DFT results

Compound  Symmetry  Theory  Volume of the unit cell (Z = 3) [Å³]
Al1 Hf1 Si1  P3_212, trigonal  DFT-PBEsol  153.0